Calculations on a random alloy of Y0.25Gd1.75O3 (Ia-3) with DFT (r2SCAN) yield a mean nearest neighbour distances (Y–O) of 2.29 Å and a mean nearest neighbour distances (Gd–O) of 2.32 Å. Calculations on SBr (Aea2) (under 4 GPa pressure) with HSE06+D3 yield a calculated smallest direct gap of 3.071 eV. Calculations on V₃SnO₈ (P1) with r2SCAN+U yield a density of 5.34 g/cm³ and an energy above competing phases of 28 meV/atom. Calculations on Ti2SeS3 (R-3m) with r2SCAN+rVV10 yield a colour CIELAB (L*) of 70, a colour CIELAB (a*) of -1, a colour CIELAB (b*) of 23 and a colour CIELAB (C*) of 23. With DFT (r2SCAN), we obtain for Al7C3N3 (P63mc) an interband ε2 (3 eV) of 1.0 and an interband ε2 (5 eV) of 3.4. With DFT (r2SCAN), we obtain for AuNi₄Hf (F4̄3m) a wavelength (dip in reflectance) of 420 nm and a reflectance (dip in reflectance) of 40 %. Calculations on AuCu3-type Pb₃Pu with DFT (r2SCAN) yield a field gradient Vzz (Pb) of 39.4 ×10²¹ V/m² and a field gradient's asymmetry (Pb) of 0.00. Calculations on a HfS₂(0001) [P3̄m1]/Na₃P(0001) [P6₃/mmc] stack with r2SCAN+rVV10 with HSE06 band edges yield a valence offset (film less substrate) of -1.49 eV and a conduction offset (film less substrate) of -0.80 eV. With DFT (r2SCAN), we obtain for TbAl3 (R-3m) a unscreened plasma energy of free electrons of 3.90 eV, a least unscreened plasma energy over polarisations of 3.79 eV, a lowest plasmon of 15.03 eV, a sunlight absorbed by an opaque piece of 38 %, a daylight through a 10 nm film of 15 % and a width of hyperbolic range of 0.00 eV. Calculations on NbTa₂Ti₃Ge₄ (Amm2) (+1% (001) biaxial strain) with DFT (r2SCAN) yield a lattice constant a of 3.532 Å, a lattice constant b of 9.682 Å, a lattice constant c of 9.588 Å, a density of 9.004 g/cm³, a mean distance to the nearest neighbour of 2.581 Å and a shortest distance from Nb to its first shell of neighbours of 2.624 Å. With DFT (r2SCAN), we obtain for Co₃Ti (R3̄m) a states at the Fermi level per eV per atom of its element (Ti 3d) of 0.42 and a states at the Fermi level per eV per atom of its element (Co 3d) of 0.78. With DFT (r2SCAN), we obtain for AlGa₈In₂ (P4/mmm) a formation energy of 0.1 eV per atom.